{"compound": "ordered Mg0.5Hg0.25Cd0.25S", "space_group": "I-42m", "method": "r2SCAN", "remark": "signs depend on the cell's orientation", "piezoelectric stress coefficient (e14) [C/m²]": -0.35, "piezoelectric stress coefficient (e36) [C/m²]": -0.36}
{"compound": "Cd2HgS3", "space_group": "Cc", "method": "r2SCAN+rVV10 and r2SCAN", "remark": "signs depend on the cell's orientation", "piezoelectric stress coefficient (e31) [C/m²]": 0.26, "piezoelectric stress coefficient (e32) [C/m²]": 0.28, "piezoelectric stress coefficient (e33) [C/m²]": -0.54, "piezoelectric stress coefficient (e35) [C/m²]": -0.01}
{"compound": "LaN4NbSr2", "space_group": "Pmn21", "method": "r2SCAN", "remark": "signs depend on the cell's orientation", "piezoelectric stress coefficient (e15) [C/m²]": 0.32, "piezoelectric stress coefficient (e24) [C/m²]": 0.17, "piezoelectric stress coefficient (e31) [C/m²]": 0.42, "piezoelectric stress coefficient (e32) [C/m²]": 0.60, "piezoelectric stress coefficient (e33) [C/m²]": -1.75}
{"compound": "BaAg2F8", "space_group": "I-4", "method": "r2SCAN", "remark": "signs depend on the cell's orientation", "piezoelectric stress coefficient (e14) [C/m²]": -0.18, "piezoelectric stress coefficient (e15) [C/m²]": 0.00, "piezoelectric stress coefficient (e31) [C/m²]": 0.01, "piezoelectric stress coefficient (e36) [C/m²]": -0.28}
{"compound": "Ag2BaS3SeSi", "space_group": "P1", "method": "r2SCAN", "remark": "signs depend on the cell's orientation", "piezoelectric stress coefficient (e31) [C/m²]": -0.20, "piezoelectric stress coefficient (e32) [C/m²]": 0.13, "piezoelectric stress coefficient (e33) [C/m²]": 0.10, "piezoelectric stress coefficient (e34) [C/m²]": 0.02, "piezoelectric stress coefficient (e35) [C/m²]": -0.02, "piezoelectric stress coefficient (e36) [C/m²]": -0.09}
{"compound": "GaInS3SeZn", "space_group": "P1", "method": "r2SCAN", "remark": "signs depend on the cell's orientation", "piezoelectric stress coefficient (e11) [C/m²]": 0.02, "piezoelectric stress coefficient (e12) [C/m²]": 0.02, "piezoelectric stress coefficient (e13) [C/m²]": 0.02, "piezoelectric stress coefficient (e14) [C/m²]": -0.16, "piezoelectric stress coefficient (e15) [C/m²]": 0.06, "piezoelectric stress coefficient (e16) [C/m²]": 0.00}
{"compound": "CdGe2Na2S6", "space_group": "Cc", "method": "r2SCAN", "remark": "signs depend on the cell's orientation", "piezoelectric stress coefficient (e11) [C/m²]": 0.11, "piezoelectric stress coefficient (e12) [C/m²]": -0.03, "piezoelectric stress coefficient (e13) [C/m²]": 0.18, "piezoelectric stress coefficient (e15) [C/m²]": 0.05, "piezoelectric stress coefficient (e24) [C/m²]": 0.05, "piezoelectric stress coefficient (e26) [C/m²]": -0.13}
{"compound": "CuGa4InSe8", "space_group": "P-42m", "method": "r2SCAN+rVV10 and r2SCAN", "remark": "signs depend on the cell's orientation", "piezoelectric stress coefficient (e14) [C/m²]": -0.12, "piezoelectric stress coefficient (e36) [C/m²]": -0.08}
{"compound": "AgInSnSe4", "space_group": "I-4", "method": "r2SCAN+rVV10 and r2SCAN", "remark": "signs depend on the cell's orientation", "piezoelectric stress coefficient (e14) [C/m²]": 0.20, "piezoelectric stress coefficient (e15) [C/m²]": 0.05, "piezoelectric stress coefficient (e31) [C/m²]": 0.04, "piezoelectric stress coefficient (e36) [C/m²]": 0.21}
{"compound": "Ba2BiOSbSr2", "space_group": "I4mm", "method": "r2SCAN+rVV10 and r2SCAN", "remark": "signs depend on the cell's orientation", "piezoelectric stress coefficient (e15) [C/m²]": 0.02, "piezoelectric stress coefficient (e31) [C/m²]": -0.04, "piezoelectric stress coefficient (e33) [C/m²]": 1.02}
{"compound": "Au2CuPS4", "space_group": "P1", "method": "r2SCAN", "remark": "signs depend on the cell's orientation", "piezoelectric stress coefficient (e11) [C/m²]": -0.05, "piezoelectric stress coefficient (e12) [C/m²]": -0.09, "piezoelectric stress coefficient (e13) [C/m²]": -0.20, "piezoelectric stress coefficient (e14) [C/m²]": -0.16, "piezoelectric stress coefficient (e15) [C/m²]": -0.10, "piezoelectric stress coefficient (e16) [C/m²]": 0.20}
{"compound": "Ag2GeHgS3Se", "space_group": "Cm", "method": "r2SCAN", "remark": "signs depend on the cell's orientation", "piezoelectric stress coefficient (e11) [C/m²]": -0.07, "piezoelectric stress coefficient (e12) [C/m²]": 0.45, "piezoelectric stress coefficient (e13) [C/m²]": 0.24, "piezoelectric stress coefficient (e15) [C/m²]": 0.35, "piezoelectric stress coefficient (e24) [C/m²]": -0.41, "piezoelectric stress coefficient (e26) [C/m²]": 0.05}